Calculated properties

tetragonal ZrSi3O8 (No. 115) by PET-MAD-S 1.6 (machine-learned potential) → unit-cell volume (12 atoms) 119.1 Å³
trigonal Hf2N2S (No. 164) by DFT (r2SCAN) → unit cell volume (5 atoms) 71.10 Å³
monoclinic Mg2CdHgZn2Te6 (No. 5) by PET-OMat-S (machine-learned potential) → volume of the conventional unit cell (Z = 2) 803.2 Å³
LaAuIn5 (P4/mmm) by HISS+SOC → unit-cell volume 176.9 Å³, number of atoms in the cell 7
orthorhombic zinc germanium nitride (No. 33) by revTPSS → cell volume V 185.0 Å³, number of formula units Z 4
trigonal strontium magnesium selenide Sr2MgSe3 (No. 164) by PET-OMat-S (machine-learned potential) → conventional cell volume 165.5 Å³, number of atoms in the cell 6
orthorhombic platinum nickel silicide PtNi5Si6 (No. 25) by DFT (LDA) → unit cell volume 140.5 Å³, number of formula units Z 1, volume per atom 11.71 Å³
rhombohedral silver cyanide (AgCN) (No. 160) by DFT (r2SCAN) → unit-cell volume (hexagonal axes) 163.9 Å³, number of formula units Z 3, volume per atom 18.21 Å³
cubic KCu3Ge4Si3S12 (No. 218) by r²SCAN+rVV10 → volume of the conventional unit cell (46 atoms) 958.2 Å³
monoclinic YScSi3Ge3 (No. 12) by hybrid DFT (HSE06) → unit cell volume (Z = 4) 594.9 Å³
tetragonal copper cobalt manganese sulfide Cu5Co3Mn2S8 (No. 121) by DFT (r2SCAN) → unit cell volume 616.3 Å³, number of formula units Z 2
tetragonal K2SBr5Cl (No. 107) by PET-MAD-S 1.6+D3(BJ) (machine-learned potential) → volume of the conventional unit cell (Z = 2) 517.4 Å³, volume per atom 28.74 Å³
CdZnTe2 (P3m1) by DFT (r2SCAN) → unit cell volume 126.3 Å³, number of atoms in the cell 4
TiTa3Mo4 (P4/mmm) by DFT (r2SCAN) → volume of the unit cell 131.3 Å³, number of formula units Z 1
L21 Rh2MnAl by DFT (r2SCAN) → volume of the unit cell (16 atoms) 217.4 Å³
rhombohedral hafnium zinc oxide HfZnO3 (No. 155) by DFT (PBEsol) → conventional cell volume (hexagonal axes) 347.4 Å³, number of atoms in the cell 30
4H-zinc sulfide (No. 186) by PET-OMAD-S (machine-learned potential) → unit-cell volume 153.8 Å³, number of formula units Z 4, volume per atom 19.23 Å³
L12 lanthanum tristannide (No. 221) by MACE-MPA-0 (machine-learned potential) → volume of the conventional unit cell (4 atoms) 110.6 Å³
cubic Sc2ZnGa intermetallic (No. 225) by MACE-MPA-0 (machine-learned potential) → unit cell volume 301.7 Å³, number of atoms in the cell 16, volume per atom 18.86 Å³
rhombohedral Al8As3Sb5 (No. 160) by DFT (r2SCAN) → unit-cell volume (hexagonal axes, 48 atoms) 1295 Å³
monoclinic cesium potassium indium hydride Cs2KInH4 (No. 8) by hybrid DFT (HSE06) → unit cell volume 433.4 Å³, number of formula units Z 2
orthorhombic CaRhPdAl5 intermetallic (No. 44) by DFT (r2SCAN) → unit-cell volume (16 atoms) 288.2 Å³
trigonal thallium iodide TlI2 (No. 164) by r²SCAN+rVV10 → volume of the conventional unit cell 115.9 Å³, number of atoms in the cell 3
tetragonal niobium arsenide (NbAs) (No. 109) by PET-OMAD-S (machine-learned potential) → cell volume (8 atoms) 137.6 Å³
orthorhombic Sr6SiGeO2 (No. 44) by DFT (PBE) → unit-cell volume 524.4 Å³, number of atoms in the cell 20
cubic dizirconium carbide by rMS-RPBEl → unit-cell volume (48 atoms) 838.1 Å³, volume per atom 17.46 Å³
orthorhombic tungsten niobium oxide WNb3O8 (No. 47) by DFT (PBE) → cell volume (Z = 1) 141.8 Å³
rhombohedral tungsten aluminum carbide W5Al2C3 (No. 166) by HSE12s → cell volume (hexagonal axes, Z = 3) 377.3 Å³, volume per atom 12.58 Å³
rhombohedral germanium monosulfide (GeS) (No. 160) by DFT (PBEsol) → unit-cell volume (hexagonal axes, 6 atoms) 116.0 Å³
KAg2SbS4 (I-42m) by DFT (LDA) → volume of the unit cell (Z = 2) 377.6 Å³
cubic TiNiCuZn intermetallic (No. 216) by PET-OMat-S (machine-learned potential) → cell volume V 208.7 Å³, number of formula units Z 4
trigonal TiMoS3Se (No. 156) by vdW-DF-cx → cell volume V (Z = 1) 112.1 Å³